DFT results

VRh3In2 [P4/mmm, No. 123]; r²SCAN; plasma frequency: 2.80 eV; rms Fermi velocity: 3.00 ×10⁵ m/s; resistivity times mean free path: 21.0 ×10⁻¹⁶ Ω m²; lowest plasma frequency: 2.21 eV; highest plasma frequency: 3.70 eV; resistivity times mean free path along best axis: 14.0 ×10⁻¹⁶ Ω m²
AcNiZn [P-6m2, No. 187]; r²SCAN; states at Fermi level with spin-orbit coupling: 0.56 per eV per atom